Simulation summary

PbGe3O8 (Cmmm) by r2SCAN => unit-cell volume 249.4 Å³, number of formula units Z 2, volume per atom 10.39 Å³
GaB12C2 (R-3m) by PBEsol => conventional cell volume (hexagonal axes, Z = 3) 350.5 Å³
MgZn2S3 (Cmc21) by HSE06 => unit cell volume (24 atoms) 500.6 Å³
Mg3Y2P4 (P-43m) by r2SCAN => unit-cell volume 240.8 Å³, number of formula units Z 1, volume per atom 26.75 Å³
Ge4S5O3 (P1) by WC => cell volume (Z = 1) 246.4 Å³
YTiAl2O6 (R3) by PBEsol => cell volume (hexagonal axes, 30 atoms) 306.4 Å³, volume per atom 10.21 Å³
CaMn5I12 (C2/m) by r2SCAN+U+rVV10 => volume of the unit cell (Z = 2) 1260 Å³
HfVSe4 (Cmmm) by PET-OMat-S (machine-learned potential) => unit cell volume (Z = 2) 285.8 Å³
Ni2AuCuSn4 (P312) by r2SCAN => cell volume (24 atoms) 448.7 Å³, volume per atom 18.70 Å³
SiGe11 (P3m1) by PET-OMAD-S (machine-learned potential) => volume of the conventional unit cell 269.9 Å³, number of formula units Z 1
NbWO4 (I41md) by r2SCAN+rVV10 => unit cell volume (Z = 4) 272.8 Å³
Li2Y2MgHfZr3N8 (P3m1) by r2SCAN => volume of the unit cell (Z = 1) 200.6 Å³, volume per atom 11.80 Å³
bridgmanite (MgSiO3) (Pnma) by r2SCAN+rVV10 => volume of the unit cell 161.7 Å³, number of atoms in the cell 20
Ge2PbS3 (P-3m1) by WC => unit-cell volume 126.5 Å³, number of atoms in the cell 6
OsSe6 (C2) by r2SCAN+rVV10 => unit cell volume (Z = 18) 2861 Å³
Ca2ZrNbO6 (I4/m) by PBE => unit cell volume 260.2 Å³, number of formula units Z 2